Calculated properties

According to G0W0 from r²SCAN, YbSiN$_2$ (space group P2$_1$/c) has a least direct gap by G0W0 from r2SCAN of 0.78 eV.
According to G0W0 from r²SCAN, Cd$_2$Zn$_3$Se$_3$S$_2$ (space group Cmc2$_1$) (start: r²SCAN) has a least direct gap by G0W0 from r2SCAN of 2.55 eV and an excess of the least direct gap over the band gap by G0W0 from r2SCAN of 0.00 eV.
At the G0W0 from r²SCAN level, ordered InAs$_{0.5}$P$_{0.5}$ (space group I$\bar{4}$2d) (start: r²SCAN) shows a least direct gap by G0W0 from r2SCAN of 0.81 eV and an excess of the least direct gap over the band gap by G0W0 from r2SCAN of 0.00 eV.
According to G0W0 from r²SCAN, LuIn$_3$O$_6$ (space group I2$_1$2$_1$2$_1$) (start: r²SCAN) has a least direct gap by G0W0 from r2SCAN of 3.56 eV and an excess of the least direct gap over the band gap by G0W0 from r2SCAN of 0.11 eV.
At the G0W0 from r²SCAN level, RbNa(NO$_3$)$_2$ (space group I$\bar{4}$2d) shows a least direct gap by G0W0 from r2SCAN of 8.32 eV and an excess of the least direct gap over the band gap by G0W0 from r2SCAN of 0.00 eV.